Calculated properties

With DFT-r2SCAN, we obtain for GdB2 (P6/mmm) an interband contribution to ε$_{2}$ at 0.5 eV of 0.44, an interband contribution to ε$_{2}$ at 0.75 eV of 0.92, an interband contribution to ε$_{2}$ at 1 eV of 2.0, an interband contribution to ε$_{2}$ at 1.25 eV of 3.2, an interband contribution to ε$_{2}$ at 1.5 eV of 5.4 and an interband contribution to ε$_{2}$ at 2 eV of 10. With Boltzmann equation in PET-MAD, on a structure that the potential relaxed and DFT didn't, we obtain for AlAsSeZn (R3m) (temperature: 300) an average phonon thermal conductivity at 300 K from Boltzmann transport with an ML potential of 19.25 W m⁻¹ K⁻¹, a κ$_{ph}$ at 300 K along the most thermally conductive direction, from the BTE using a machine learning potential (MLP) of 20.06 W m⁻¹ K⁻¹, a LTC in the most thermally resistive direction at 300 K from the phonon Boltzmann equation with MLIP force constants of 17.63 W m⁻¹ K⁻¹, a ratio of maximum to minimum directional lattice thermal conductivity at 300 K from the Boltzmann transport equation with a machine learning interatomic potential of 1.14, an orientation-averaged phonon thermal conductivity at 300 K excluding phonon-isotope scattering (BTE with MLIP force constants) of 20.03 W m⁻¹ K⁻¹ and a mean frequency-normalised phonon linewidth at 300 K from MLIP-based Boltzmann transport of 0.69 %. With DFT-PBEsol, we obtain for BCo (Pnma) (biaxially strained by +1.5% in the (100) plane) an optical reflectivity at a wavelength of 589 nm of 61.15 %, a refractive index at 589 nm of 2.766 and a refractive index at 193 nm of 2.087. With PET-MAD-S 1.6 (machine-learned potential), we obtain for IrRbS$_{2}$ (P$\bar{3}$m1) a minimum optical phonon frequency ω$_{min}$ at the Γ point (imaginary modes negative) of 70.03 1/cm.